Calculated properties

| compound | space group | theory | remark | result |
|---|---|---|---|---|
| β-NaFeO2-type ZnGeN2 | - | PET-MAD-S 1.6 (machine-learned potential) | - | volume of the conventional unit cell (Z = 4) 181.5 Å³; volume per atom 11.35 Å³ |
| La2TeS | No. 166 | PET-OMat-S (machine-learned potential) | - | volume of the conventional unit cell (hexagonal axes) 354.4 Å³; number of formula units Z 3 |
| TaGeAs | No. 129 | PBEsol | - | volume of the conventional unit cell (Z = 2) 99.66 Å³ |
| K2CaHfS4 | No. 10 | r2SCAN | - | volume of the conventional unit cell 196.7 Å³; number of formula units Z 1; volume per atom 24.59 Å³ |
| SiSn | P-3m1 | MACE-MPA-0 (machine-learned potential) | - | volume of the conventional unit cell 109.1 Å³; number of atoms in the cell 4 |
| SrBi2O6 | No. 162 | MACE-MPA-0 (machine-learned potential) | - | volume of the conventional unit cell (9 atoms) 151.5 Å³ |
| MnNi6Cd | No. 187 | PBEsol | - | volume of the conventional unit cell 93.22 Å³; number of formula units Z 1 |
| Mg2Ni | No. 225 | CHGNet 0.3.0 (machine-learned potential) | - | volume of the conventional unit cell 230.3 Å³; number of formula units Z 4 |
| monoclinic KClO3 | P21/m | r2SCAN+rVV10 | - | volume of the conventional unit cell (10 atoms) 162.8 Å³ |
| Zn2SSe | P-4m2 | r2SCAN+D3(BJ)-ATM | - | volume of the conventional unit cell 83.46 Å³; number of atoms in the cell 4 |
| 4H-Ge | P63/mmc | LDA | - | volume of the conventional unit cell (8 atoms) 174.4 Å³; volume per atom 21.80 Å³ |
| Au3Ag3In2 | No. 156 | PET-OMat-S (machine-learned potential) | - | volume of the conventional unit cell (Z = 1) 159.0 Å³ |
| Y3Ag4Al4 | No. 71 | r2SCAN | - | volume of the conventional unit cell 455.4 Å³; number of atoms in the cell 22 |
| Li3Cu3P2S8 | P1 | PET-OMat-S (machine-learned potential) | - | volume of the conventional unit cell (Z = 1) 297.2 Å³; volume per atom 18.57 Å³ |
| V3Al | No. 223 | PBEsol | - | volume of the conventional unit cell (8 atoms) 107.3 Å³; volume per atom 13.42 Å³ |
| RbLaCdS3 | No. 63 | r2SCAN+rVV10 | - | volume of the conventional unit cell 693.1 Å³; number of formula units Z 4; volume per atom 28.88 Å³ |
| In2AlN3 | No. 156 | PBE | - | volume of the conventional unit cell (6 atoms) 84.88 Å³; volume per atom 14.15 Å³ |
| CdZnSSe | No. 156 | Stillinger-Weber (force field) | - | volume of the conventional unit cell 94.39 Å³; number of formula units Z 1 |
| Y4Co4Ga | No. 12 | HSE03 | doubtful: it relaxed to a cell whose proportions differ from the given one's by over 8% | volume of the conventional unit cell (18 atoms) 338.2 Å³ |
| antiperovskite Ca3SnO | No. 221 | r2SCAN+rVV10 | - | volume of the conventional unit cell 111.4 Å³; number of formula units Z 1; volume per atom 22.29 Å³ |
| BaHgPaBr6 | No. 163 | r2SCAN+rVV10 | - | volume of the conventional unit cell (Z = 2) 756.0 Å³ |
| TaF3 | No. 12 | r2SCAN+rVV10 | - | volume of the conventional unit cell 208.3 Å³; number of formula units Z 4; volume per atom 13.02 Å³ |
| RbGdP4O12 | No. 14 | r2SCAN | - | volume of the conventional unit cell 981.4 Å³; number of atoms in the cell 72 |
| LaRhGa3 | No. 107 | PBEsol | - | volume of the conventional unit cell 192.9 Å³; number of atoms in the cell 10 |
| Lu2O(OH)4 | P21 | r2SCAN+D4 | - | volume of the conventional unit cell 217.4 Å³; number of atoms in the cell 22 |
| CdPb3S3Se | No. 47 | PET-MAD-S 1.6 (machine-learned potential) | - | volume of the conventional unit cell 207.2 Å³; number of atoms in the cell 8 |
| DyMg3Ni8 | No. 160 | r2SCAN | - | volume of the conventional unit cell (hexagonal axes) 480.2 Å³; number of formula units Z 3 |
| Sn2Zn3Se2Te3 | No. 44 | r2SCAN | - | volume of the conventional unit cell (20 atoms) 498.7 Å³ |
| Y4P2S3 | No. 187 | optB88-vdW | - | volume of the conventional unit cell 222.7 Å³; number of atoms in the cell 9 |
| CaGa4 | Fmmm | PBE | - | volume of the conventional unit cell 420.1 Å³; number of formula units Z 4 |
| FeCo3Sn8 | No. 89 | BEEF-vdW | - | volume of the conventional unit cell 226.1 Å³; number of atoms in the cell 12 |
| HfV6Rh | No. 129 | r2SCAN | - | volume of the conventional unit cell (Z = 6) 696.0 Å³; volume per atom 14.50 Å³ |